* orthorhombic silver tantalate: r2SCAN meta-GGA electron mass (along b) 0.32 m_e, electron mass (along c) 0.34 m_e, electron mass (along a) 3.3 m_e
* monoclinic LiAg₂CuSi₂S₆ in Pc, No. 7: an optimally tuned hybrid (PBE-based, with a spin-orbit correction) calculated excess of the least direct gap over the band gap, by the optimally tuned hybrid 0.03 eV
* TaFe4Rh in F-43m: r2SCAN meta-GGA energy of formation -0.11 eV/atom
* rutile (titanium dioxide), C at an interstitial site: r2SCAN with HSE06 band edges unpaired electrons (charge +4) 0.00, unpaired electrons (charge +3) 1
* MgSnTe2 in R-3m, at 2 GPa: SevenNet-0 (machine-learned potential) lowest optical phonon at the zone centre (negative if imaginary) 47.62 cm⁻¹
* Sc6SiTe3Se2 in C2/m: r2SCAN meta-GGA calculated band gap with spin-orbit coupling 0.00 eV
* HfTi3N4 in Pm-3m: r2SCAN meta-GGA (remark: metallic, and in good metals electrons carry most of the heat) electronic thermal conductivity by Wiedemann Franz at 300 K 34 W/(m K), bulk over shear modulus 1.52, longitudinal sound speed 8.35 km/s, transverse sound speed 4.94 km/s, mean sound speed 5.48 km/s, Debye temperature 754 K, minimum lattice thermal conductivity 2.2 W/(m K)
* rhombohedral AlTc₃O₁₂ in R3c, No. 161: HSE06 hybrid DFT calculated band gap 4.68 eV